1. Al₃CuP₂Se₂ (space group #115): DD-RSH-CAM with spin-orbit coupling calculated DD-RSH-CAM direct–fundamental gap difference E_g,dir − E_g 0.00 eV
2. CaZn3O4 (space group Pm-3m): DD-RSH-CAM with spin-orbit coupling calculated DD-RSH-CAM direct–fundamental gap difference E_g,dir − E_g 0.52 eV
3. BiAsO₄ (space group #11): DD-RSH-CAM with spin-orbit coupling calculated DD-RSH-CAM direct–fundamental gap difference E_g,dir − E_g 0.09 eV